Calculated properties

Task: estimate the r²SCAN result for ScPt5Al2 (I4/mmm).
Answer: unit cell volume (16 atoms) 240.8 Å³ and volume per atom 15.05 Å³

Task: estimate the SevenNet-0 (machine-learned potential) result for CaCdSi2N4 (I-4, No. 82).
Answer: unit cell volume (Z = 2) 196.2 Å³

Task: estimate the r2SCAN+rVV10 result for LiO3 (Imm2, No. 44).
Answer: unit cell volume (Z = 2) 75.92 Å³

Q: What does GGA-PBEsol give for YGaO3 (R32, No. 155)?
A: The unit cell volume (hexagonal axes) is 359.3 Å³ and the number of atoms in the cell is 30.

Q: What does r²SCAN give for RbLi2YF6 (Pmma, No. 51)?
A: The cell volume is 269.0 Å³ and the number of atoms in the cell is 20.

Task: estimate the r²SCAN result for ordered MgSe0.2S0.8 (C2/m, No. 12).
Answer: volume of the unit cell 363.6 Å³, number of atoms in the cell 20 and volume per atom 18.18 Å³

Q: What does GGA-PBEsol give for Ga2Al2PBi3 (Amm2, No. 38)?
A: The volume of the unit cell (16 atoms) is 458.0 Å³ and the volume per atom is 28.63 Å³.

Q: What does r²SCAN give for Sc5C3As (Cmcm, No. 63)?
A: The unit-cell volume (Z = 16) is 2233 Å³.

Task: estimate the MACE-MPA-0 (machine-learned potential) result for SrPt5 (P6/mmm).
Answer: volume of the conventional unit cell (Z = 1) 115.2 Å³

Q: What does r2SCAN0 give for CsAlO2 (Cmce, No. 64)?
A: The cell volume (Z = 8) is 585.6 Å³.

Task: estimate the PET-MAD-S 1.6 (machine-learned potential) result for Ca2Sc3Se6 (C2/m, No. 12).
Answer: cell volume V (22 atoms) 541.3 Å³

Q: What does r2SCAN+U give for Y2W2O7 (C2/m, No. 12)?
A: The unit cell volume is 547.4 Å³ and the number of atoms in the cell is 44.

Task: estimate the r2SCAN+rVV10 result for BaCuSn3 (I4mm, No. 107).
Answer: unit cell volume (Z = 2) 264.4 Å³

Task: estimate the HSE result for Ba8Cu3Pd3Zn2 (P1).
Answer: unit cell volume 550.5 Å³ and number of atoms in the cell 16

Task: estimate the WC result for rock-salt BaTe (Fm-3m).
Answer: conventional cell volume 336.8 Å³, number of atoms in the cell 8 and volume per atom 42.10 Å³

Q: What does PET-OMAD-S (machine-learned potential) give for TaVNb2S10 (Cm, No. 8)?
A: The unit cell volume is 643.8 Å³ and the number of formula units Z is 2.

Task: estimate the r²SCAN result for Rb4Au2Te (I4/mmm, No. 139).
Answer: cell volume 589.8 Å³ and number of atoms in the cell 14

Task: estimate the vdW-DF2 result for SrAu2ZnSn (I-4m2, No. 119) (remark: doubtful: it relaxed to a cell whose proportions differ from the given one's by over 8%).
Answer: volume of the unit cell 267.9 Å³, number of formula units Z 2 and volume per atom 26.79 Å³

Q: What does rev-vdW-DF2 give for Ta2Se (P4/nmm, No. 129)?
A: The volume of the unit cell is 113.3 Å³ and the number of formula units Z is 2.

Task: estimate the r²SCAN result for ZrTi5 (P-62m, No. 189).
Answer: unit cell volume 110.1 Å³ and number of atoms in the cell 6

Task: estimate the r²SCAN result for NaAgSe (F-43m).
Answer: unit cell volume (Z = 4) 275.0 Å³

Q: What does GGA-PBEsol give for Ca2LuAgTe4 (P2/m, No. 10)?
A: The unit-cell volume is 232.4 Å³ and the number of atoms in the cell is 8.

Task: estimate the GGA-PBE result for Au3As (Pm-3m, No. 221).
Answer: cell volume V 74.89 Å³ and number of atoms in the cell 4

Q: What does rev-vdW-DF2 give for Nb2MoTe6 (C2/m, No. 12)?
A: The volume of the conventional unit cell is 476.5 Å³ and the number of formula units Z is 2.